DFT results

CuAgAsP$_3$ (space group P2$_1$/c, No. 14), temperature: 300, mass of: Ag, mass: 6.9 by Boltzmann equation in r2SCAN+rVV10, with Ag's mass set to 6.9 -> relative coherence contribution to the lattice thermal conductivity at 300 K (BTE, r2SCAN, one element's mass changed) 4.74 %, four-phonon scattering fraction for heat-carrying modes at 300 K from the Boltzmann transport equation with r2SCAN and an altered atomic mass for one element 10.0 %, phonon mean free path at 50% cumulative lattice thermal conductivity at 300 K (BTE, r2SCAN, one element's mass changed) 52.1 nm, r2SCAN phonon thermal conductivity in the a direction at 300 K from Boltzmann transport theory with one element's mass artificially altered 3.44 W m-1 K-1, b-axis lattice thermal conductivity at 300 K (BTE, r2SCAN) with the atomic mass of one element changed 3.99 W m-1 K-1, c-axis lattice thermal conductivity at 300 K from the Boltzmann transport equation in r2SCAN with the atomic mass of one element altered 4.01 W m-1 K-1
Ag$_2$In$_2$SeS$_3$ (space group C2, No. 5), temperature: 300, mass of: Ag, mass: 63.5 by Boltzmann equation in r2SCAN, with Ag's mass set to 63.5 -> relative coherence contribution to the lattice thermal conductivity at 300 K (BTE, r2SCAN, one element's mass changed) 11.28 %, four-phonon scattering fraction for heat-carrying modes at 300 K from the Boltzmann transport equation with r2SCAN and an altered atomic mass for one element 32.7 %, phonon mean free path at 50% cumulative lattice thermal conductivity at 300 K (BTE, r2SCAN, one element's mass changed) 25.2 nm, r2SCAN phonon thermal conductivity in the a direction at 300 K from Boltzmann transport theory with one element's mass artificially altered 1.07 W m-1 K-1, b-axis lattice thermal conductivity at 300 K (BTE, r2SCAN) with the atomic mass of one element changed 0.90 W m-1 K-1, c-axis lattice thermal conductivity at 300 K from the Boltzmann transport equation in r2SCAN with the atomic mass of one element altered 1.18 W m-1 K-1